monoclinic CuNa4O3 (Cc) | Boltzmann equation in the hybrid HSE06 (remark: without scattering by spins) | ratio of the best direction's lattice thermal conductivity to the worst's at 300 K by the Boltzmann equation in HSE06 1.17 | lattice thermal conductivity in its worst direction at 300 K by the Boltzmann equation in HSE06 1.14 W/(m K) | mean lattice thermal conductivity in HSE06 at 300 K 1.23 W/(m K)
triclinic BiNiO5As (P-1) | Boltzmann equation in the hybrid HSE06 (remark: without scattering by spins) | ratio of the best direction's lattice thermal conductivity to the worst's at 300 K by the Boltzmann equation in HSE06 1.46 | lattice thermal conductivity in its worst direction at 300 K by the Boltzmann equation in HSE06 3.43 W/(m K) | mean lattice thermal conductivity in HSE06 at 300 K 4.3 W/(m K)